Simulation summary

Q: What does r2SCAN+rVV10 give for a Ca(111) coating on MoSi2(001)?
A: The spacing is 2.12 Å.

Q: What does r2SCAN+rVV10 give for a Zr(0001) coating on KCl(001)?
A: The spacing is 3.04 Å.

Task: estimate the r2SCAN+rVV10 result for Au(111) on LaScO3(001) (orthorhombic perovskite structure).
Answer: spacing 2.32 Å

Q: What does r2SCAN+rVV10 give for a Pt(001) coating on polar orthorhombic hafnia-type ZrO2(100)?
A: The spacing is 1.69 Å.

Task: estimate the r2SCAN+rVV10 result for a CuAu(101) coating on rutile-type TiO2(101).
Answer: spacing 2.12 Å

Q: What does r2SCAN+rVV10 give for a RuAl(110) coating on TaSi2(0001)?
A: The spacing is 2.09 Å.

Task: estimate the r2SCAN+rVV10 result for Ni(001) on CuAlO2(01−12) (delafossite structure).
Answer: spacing 1.64 Å

Task: estimate the r2SCAN+rVV10 result for a Cd(0001) coating on polar orthorhombic hafnia-type ZrO2(100).
Answer: spacing 2.57 Å